Computed values

[PET-OMat-S (machine-learned potential)] L10 AuCu (space group P4/mmm), Ca substituting for Cu, 1 in 16: substitution energy E_sub = -0.70 eV
[r2SCAN+rVV10] TiNb3Co7Cu intermetallic (space group R3m, rhombohedral), Ag on the Cu site, on 1 of 4 sublattice sites: substitution energy E_sub = 1.58 eV
[PET-OMat-S (machine-learned potential)] CaIn2As2O7 (space group R32, rhombohedral), Bi on the As site, on 1 of 6 sublattice sites: substitution energy E_sub = 0.22 eV
[r2SCAN+rVV10] vanadium tantalum oxide (VTaO4) (space group I-4m2, tetragonal), Ni on the vanadium site, on 1 of 5 sublattice sites: substitution energy E_sub = 3.18 eV
[vdW-DF-cx] BaPdN (space group P42/mmc), C substituting for N, 1 in 8 (remark: doubtful: it includes the strain energy of another functional's geometry): substitution energy E_sub = 2.05 eV
[SevenNet-0 (machine-learned potential)] β-CuCNS (space group P63mc, hexagonal), Ni on the Cu site, on 1 of 8 sublattice sites: substitution energy E_sub = 0.27 eV
[r2SCAN+D3(BJ)-ATM] gallium aluminum antimonide (Ga6AlSb7) (space group Imm2, orthorhombic), Ge on the Ga site (site 2 of 3), on 1 of 12 sublattice sites (remark: doubtful): substitution energy E_sub = 1.26 eV
[SevenNet-0 (machine-learned potential)] WTi5C4Si2 (space group P3m1, trigonal), Bi on the Si site (next to 6 Ti), on 1 of 8 sublattice sites: substitution energy E_sub = 0.85 eV
[rev-vdW-DF2] AgCu4Bi (space group F-43m), Pt substituting for Ag, 1 in 4 (remark: doubtful): substitution energy E_sub = -0.04 eV
[MACE-MPA-0+D3(BJ) (machine-learned potential)] yttrium hafnium oxide (Y2HfO5) (space group C2/c, monoclinic), Ta on the Hf site, on 1 of 4 sublattice sites: substitution energy E_sub = 2.18 eV
[DFT-LDA] Ga5Al2P4Sb3 (space group Cm, monoclinic), S on the Sb site (site 2 of 3), on 1 of 9 sublattice sites (remark: doubtful: it includes the strain energy of another functional's geometry): substitution energy E_sub = -0.79 eV
[HSE] HfCu2Al intermetallic (space group P63/mmc, hexagonal), Ge on the Al site, on 1 of 8 sublattice sites (remark: doubtful: it includes the strain energy of another functional's geometry): substitution energy E_sub = 0.13 eV
[HSE] sodium lithium thallium chloride (Na2LiTlCl6) (space group R3, rhombohedral), Pb on the Na site (site 1 of 2), on 1 of 6 sublattice sites: substitution energy E_sub = 1.62 eV
[PET-OMat-S (machine-learned potential)] epsilon-FeSi (space group P213), Os substituting for Fe, 1 in 16: substitution energy E_sub = 0.48 eV
[HSE] niobium silicide (NbSi) (space group P213, cubic), vanadium on the Nb site, on 1 of 16 sublattice sites: substitution energy E_sub = 0.38 eV
[DFT-LDA] Mo2Se3Te (space group P3m1), Zr substituting for Mo (next to 3 Se and 3 Te), 1 in 8 (remark: doubtful: it includes the strain energy of another functional's geometry): substitution energy E_sub = -0.82 eV
[r2SCAN+rVV10] Zn2MnPN4 (space group Fmm2, orthorhombic), Al on the Zn site, on 1 of 8 sublattice sites: substitution energy E_sub = -2.84 eV
[r2SCAN+SOC] BaTeSe2 (space group P4mm), K substituting for Ba, 1 in 8 (remark: doubtful: it includes the strain energy of another functional's geometry): substitution energy E_sub = 2.30 eV
[PET-OMAD-S (machine-learned potential)] Ga2Al2As3Sb (space group Cmm2), S substituting for As (site 1 of 2), 1 in 12: substitution energy E_sub = -0.50 eV
[r2SCAN+D3(BJ)] Si2Te2I (space group P-1), Ge substituting for Si (next to 1 Si and 3 Te), 1 in 12: substitution energy E_sub = 0.16 eV
[HSE] tantalum sulfide (Ta2S3) (space group P6322, hexagonal), Hf on the Ta site (site 1 of 3), on 1 of 24 sublattice sites (remark: doubtful: it includes the strain energy of another functional's geometry): substitution energy E_sub = -1.04 eV
[r²SCAN] zirconium tantalum tungsten carbide (Zr2Ta2WC5) (space group C2/m, monoclinic), Si on the C site (next to 3 Ta and 3 Zr), on 1 of 15 sublattice sites: substitution energy E_sub = 3.49 eV
[DFT-LDA] delta-Cr, Y at a substitutional site (12-fold site), on 1 of 32 sublattice sites (remark: doubtful: it includes the strain energy of another functional's geometry): substitution energy E_sub = 4.27 eV
[MACE-MPA-0+D3(BJ) (machine-learned potential)] 2H-WS2 (space group P63/mmc), Rh substituting for W, 1 in 8: substitution energy E_sub = 2.24 eV